First-principles data

Task: estimate the r²SCAN result for MgNi5Al2 [I4/mmm].
Answer: conventional cell volume 187.3 Å³ and number of formula units Z 2

Q: What does r²SCAN+D3(BJ) give for bismuth oxyfluoride [P3m1]?
A: The unit cell volume is 49.74 Å³ and the number of atoms in the cell is 3.

Q: What does r²SCAN give for MgInN [R-3m]?
A: The volume of the conventional unit cell (hexagonal axes, Z = 6) is 302.0 Å³.

Q: What does HSE give for AgAuAl2Se4 [I-4]?
A: The conventional cell volume is 392.4 Å³ and the number of atoms in the cell is 16.